{"compound": "ZrNb2", "space_group": "Fd-3m", "method": "PET-OMat-S (machine-learned potential)", "cell volume V [Å³]": 488.9, "number of atoms in the cell": 24}
{"compound": "tin zinc sulfide Sn4ZnS5", "space_group": "No. 139", "method": "PET-OMAD-S (machine-learned potential)", "cell volume V (Z = 2) [Å³]": 455.7, "volume per atom [Å³]": 22.79}
{"compound": "Ta-V-Rh compound TaVRh", "space_group": "No. 38", "method": "DFT (r2SCAN)", "cell volume V [Å³]": 361.2, "number of atoms in the cell": 24, "volume per atom [Å³]": 15.05}
{"compound": "HfNb3Co8Al4", "space_group": "Pm-3m", "method": "DFT (r2SCAN)", "cell volume V [Å³]": 211.5, "number of atoms in the cell": 16}
{"compound": "Pt4Zn3Ga", "space_group": "I4/mmm", "method": "PET-OMat-S (machine-learned potential)", "cell volume V (16 atoms) [Å³]": 235.6}
{"compound": "barium yttrium aluminum oxide BaYAlO4", "space_group": "No. 107", "method": "SCAN+rVV10", "cell volume V (14 atoms) [Å³]": 183.4}
{"compound": "tin telluride Sn3Te4", "space_group": "No. 166", "method": "r²SCAN+rVV10", "cell volume V (hexagonal axes, Z = 3) [Å³]": 670.5}
{"compound": "Y-Mg-Au compound YMgAu", "space_group": "No. 189", "method": "DFT (r2SCAN)", "cell volume V (Z = 3) [Å³]": 203.8}
{"compound": "scandium hafnium palladium germanide Sc2HfPd3Ge3", "space_group": "No. 38", "method": "DFT (r2SCAN)", "cell volume V (18 atoms) [Å³]": 306.4}
{"compound": "In6WO12", "space_group": "R-3", "method": "HSEsol", "cell volume V (hexagonal axes, 57 atoms) [Å³]": 682.9, "volume per atom [Å³]": 11.98}
{"compound": "La4BiSbO4", "space_group": "Cmmm", "method": "DFT (r2SCAN)", "cell volume V [Å³]": 466.8, "number of atoms in the cell": 20}
{"compound": "CaSrRbO6I", "space_group": "No. 146", "method": "PBEsol+D3(BJ)", "cell volume V (hexagonal axes) [Å³]": 466.8, "number of atoms in the cell": 30, "volume per atom [Å³]": 15.56}